Calculated properties

tetragonal ZrVCu₂Si₄ (space group P4mm)
functional: PBEsol+DMFT
electronic heat capacity coefficient: 4.952 mJ/(mol K²)

La2TiNbGe2 (space group P-4m2), +2% biaxial strain in the (001) plane, other dimensions held
functional: PBEsol+DMFT
electronic heat capacity coefficient: 17.922 mJ/(mol K²)

monoclinic CoCuInSb (space group P2/m), +1.6% uniaxial strain along [010]
functional: PBEsol+DMFT
electronic heat capacity coefficient: 6.292 mJ/(mol K²)

hexagonal Co₃PtNi₃ (space group P6₃/m)
functional: PBEsol+DMFT
electronic heat capacity coefficient: 126.98 mJ/(mol K²)

Ta6NiAs2 (space group P-62m)
functional: PBEsol+DMFT
electronic heat capacity coefficient: 17.082 mJ/(mol K²)

tetragonal Co₃GeAl₂ (space group P4/mmm)
functional: PBEsol+DMFT
electronic heat capacity coefficient: 21.150 mJ/(mol K²)

orthorhombic Hf₃Nb₃Pt₂ (space group Pmm2), -1.5% uniaxial strain along [010]
functional: PBEsol+DMFT
electronic heat capacity coefficient: 12.728 mJ/(mol K²)

hexagonal ScTaCo₄Ga₂ (space group P-6m2)
functional: PBEsol+DMFT
electronic heat capacity coefficient: 34.720 mJ/(mol K²)

gamma-molybdenum monocarbide (MoC) (space group P-6m2)
functional: PBEsol+DMFT
electronic heat capacity coefficient: 1.030 mJ/(mol K²)
measured: MoC (phase not stated): Sommerfeld coefficient 4.4 mJ/(mol K²) (nearly stoichiometric, composition closest to 1:1)

trigonal Sr₂RhGa₆ (space group P-3m1), (10-10) surface plane, 5.2 Å film
functional: PBEsol+DMFT
electronic heat capacity coefficient: 11.403 mJ/(mol K²)

rhombohedral V₆Fe₇ (space group R-3m)
functional: PBEsol+DMFT
electronic heat capacity coefficient: 107.74 mJ/(mol K²)

1T-niobium disulphide (NbS2)
functional: PBEsol+DMFT
electronic heat capacity coefficient: 5.514 mJ/(mol K²)
measured: NbS2 (phase not stated): Sommerfeld coefficient 10.71 mJ/(mol K²)

orthorhombic BaMnN₃ (space group Cmcm)
functional: PBEsol+DMFT
electronic heat capacity coefficient: 4.625 mJ/(mol K²)

orthorhombic PdPt₂AgO₆ (space group Cmmm), +2.4% biaxial strain in the (001) plane
functional: PBEsol+DMFT
electronic heat capacity coefficient: 13.99 mJ/(mol K²)

rhombohedral Ni₃Tl₂SeS (space group R3m), on the lattice of Pd3Tl2SeS
functional: PBEsol+DMFT
electronic heat capacity coefficient: 20.286 mJ/(mol K²)

Ti2NbSi2 (space group P4/mbm)
functional: PBEsol+DMFT
electronic heat capacity coefficient: 6.270 mJ/(mol K²)